Ti3CN2 in Immm, #71; DFT (r2SCAN); bandwidth of hyperbolic dispersion: 0.00 eV; average interband ε₂ between 800 and 2500 nm: 11
YSc6Zr in P-6m2, #187; DFT (r2SCAN); bandwidth of hyperbolic dispersion: 0.00 eV; average interband ε₂ between 800 and 2500 nm: 27
BaRh5Sb3 in Cmcm, #63; DFT (r2SCAN); bandwidth of hyperbolic dispersion: 0.00 eV; average interband ε₂ between 800 and 2500 nm: 36
WRu7 in P-6m2, #187; DFT (r2SCAN); bandwidth of hyperbolic dispersion: 0.00 eV; average interband ε₂ between 800 and 2500 nm: 61
Y3MgIr2PtZn2 in Amm2; DFT (r2SCAN); bandwidth of hyperbolic dispersion: 0.00 eV; average interband ε₂ between 800 and 2500 nm: 42
Y3HfIr4 in P4/mmm; DFT (r2SCAN); bandwidth of hyperbolic dispersion: 0.00 eV; average interband ε₂ between 800 and 2500 nm: 45
CaPd6Ag6 in Immm; DFT (r2SCAN); bandwidth of hyperbolic dispersion: 0.00 eV; average interband ε₂ between 800 and 2500 nm: 33
MgZn2-type ScRe2; DFT (r2SCAN); bandwidth of hyperbolic dispersion: 0.00 eV; average interband ε₂ between 800 and 2500 nm: 51
Al8Ge in I4/mmm; DFT (r2SCAN); bandwidth of hyperbolic dispersion: 0.00 eV; average interband ε₂ between 800 and 2500 nm: 79
Mg2Ag3Ga in P2/m, #10; DFT (r2SCAN); bandwidth of hyperbolic dispersion: 0.00 eV; average interband ε₂ between 800 and 2500 nm: 29
PtAu2In2Bi2 in C2/m, #12; r2SCAN+rVV10; bandwidth of hyperbolic dispersion: 0.00 eV; average interband ε₂ between 800 and 2500 nm: 51
Sc5RhAu4 in P4/mmm, #123; DFT (r2SCAN); bandwidth of hyperbolic dispersion: 0.00 eV; average interband ε₂ between 800 and 2500 nm: 18
Ru2AlSi in P4/mmm, #123; DFT (r2SCAN); bandwidth of hyperbolic dispersion: 0.00 eV; average interband ε₂ between 800 and 2500 nm: 3.6
BaRhPt2In4 in R-3m, #166; DFT (r2SCAN); bandwidth of hyperbolic dispersion: 0.00 eV; average interband ε₂ between 800 and 2500 nm: 28
Cu2ZnSi in R3m, #160; DFT (r2SCAN); bandwidth of hyperbolic dispersion: 0.00 eV; average interband ε₂ between 800 and 2500 nm: 59
Ti2NbP2 in P4/mbm, #127; DFT (r2SCAN); bandwidth of hyperbolic dispersion: 0.00 eV; average interband ε₂ between 800 and 2500 nm: 44
Ca2IrZn in R3m, #160; r2SCAN+rVV10; bandwidth of hyperbolic dispersion: 0.00 eV; average interband ε₂ between 800 and 2500 nm: 21
CaMg2Au4 in I4/mmm, #139; DFT (r2SCAN); bandwidth of hyperbolic dispersion: 0.00 eV; average interband ε₂ between 800 and 2500 nm: 29
LaNiAl11 in C2/m, #12; DFT (r2SCAN); bandwidth of hyperbolic dispersion: 0.00 eV; average interband ε₂ between 800 and 2500 nm: 86
VWMo in Amm2, #38; DFT (r2SCAN); bandwidth of hyperbolic dispersion: 0.00 eV; average interband ε₂ between 800 and 2500 nm: 45
CaAg6Zn6 in Immm, #71; DFT (r2SCAN); bandwidth of hyperbolic dispersion: 0.00 eV; average interband ε₂ between 800 and 2500 nm: 56
Mg3Zn2Ga2 in Immm, #71; DFT (r2SCAN); bandwidth of hyperbolic dispersion: 0.28 eV; average interband ε₂ between 800 and 2500 nm: 23
Y2NiPt3Si4 in P-4m2, #115; DFT (r2SCAN); bandwidth of hyperbolic dispersion: 0.00 eV; average interband ε₂ between 800 and 2500 nm: 25
LaZn9Al2 in I41/amd, #141; DFT (r2SCAN); bandwidth of hyperbolic dispersion: 0.00 eV; average interband ε₂ between 800 and 2500 nm: 78